optB88-vdW gives Ti$_{8}$Mn$_{3}$Ag [P4/mmm, No. 123] a density of states within about 0.4 eV of the Fermi level of 1.190 states/eV per atom.
LDA predicts that substitutional oxygen on the nitrogen site (next to 4 Sc and 2 Zr) in Sc$_{3}$ZrN$_{4}$ [Cmmm, No. 65] (1 out of 16) has a density of states within about 0.4 eV of the Fermi level of 0.183 states/eV per atom.
r²SCAN-L predicts that substitutional lanthanum on the barium site in cubic BaMoO$_{3}$ (1 out of 8) has a density of states within about 0.4 eV of the Fermi level of 0.431 states/eV per atom.
r2SCAN gives Ba2Ga2AlSi [P-4m2] a density of states within about 0.4 eV of the Fermi level of 0.351 states/eV per atom, a highest zone-centre vibration of the computed cell of 263.8 cm⁻¹ and an energy of mixing from BaGaAl and BaGaSi in the P4/nmm structure of 14.83 meV/atom.
PBEsol gives Y6Cr2InN3 [C2/m] (remark: not the ground state) a density of states within about 0.4 eV of the Fermi level of 0.684 states/eV per atom, a spin polarisation near the Fermi level of 5.84 %, a shear modulus (Hill average) of 44.32 GPa, a Young's modulus (Hill average) of 111.4 GPa, a highest zone-centre vibration of the computed cell of 430.0 cm⁻¹ and a largest spin moment on one atom of 4.032 μB.
r2SCAN predicts that PbSi$_{2}$ [P2/m, No. 10] (at the lattice parameters of SnSi$_{2}$) has a density of states within about 0.4 eV of the Fermi level of 0.138 states/eV per atom.
r2SCAN predicts that a neutral silicon vacancy (site 3 of 3) in La$_{2}$Ni$_{3}$ZnSi$_{4}$ [P$\bar{4}$m2, No. 115] (supercell of 30 atoms) has a density of states within about 0.4 eV of the Fermi level of 0.472 states/eV per atom.
PBEsol gives TiTaPt$_{2}$AlCu$_{3}$ [Pmm2, No. 25] a density of states within about 0.4 eV of the Fermi level of 0.614 states/eV per atom.
PBEsol predicts that CuClI [P-1] (P-1 order with 62% unlike pairs) has a density of states within about 0.4 eV of the Fermi level of 0.555 states/eV per atom and an energy relative to the P-1 order with 54% unlike pairs of 15.97 meV/atom.
r2SCAN gives RuZnSn$_{4}$ [I4/mcm, No. 140] (remark: doubtful: the k-mesh, or the interpolation on it, may be too coarse) a density of states within about 0.4 eV of the Fermi level of 0.273 states/eV per atom.
r2SCAN predicts that substitutional gold on the palladium site (site 1 of 2) in Pd$_{2}$In [Pnma, No. 62] (1 out of 16) has a density of states within about 0.4 eV of the Fermi level of 0.350 states/eV per atom.
LDA gives In$_{2}$Sn$_{2}$BiSb [P$\bar{4}$m2, No. 115] a density of states within about 0.4 eV of the Fermi level of 0.467 states/eV per atom.
PBEsol predicts that YCrGa$_{5}$ [P4/mmm, No. 123] (alternating spin-up and spin-down (001) planes) has a density of states within about 0.4 eV of the Fermi level of 0.438 states/eV per atom, a largest spin moment on one atom of 2.187 μB and an energy relative to the ferromagnetic start of -1.72 meV per Cr atom.
rev-vdW-DF2 predicts that a neutral molybdenum vacancy in ZrTiMoPd [F$\bar{4}$3m, No. 216] (supercell of 32 atoms) has a density of states within about 0.4 eV of the Fermi level of 0.736 states/eV per atom.
r2SCAN predicts that substitutional niobium on the tantalum site (next to 6 Mo and 2 Ta) in Ta$_{2}$Mo [P$\bar{3}$m1, No. 164] (1 out of 24) has a density of states within about 0.4 eV of the Fermi level of 0.943 states/eV per atom.
HSE06 gives MgAgS2O6 [C2/m] a density of states within about 0.4 eV of the Fermi level of 0.239 states/eV per atom.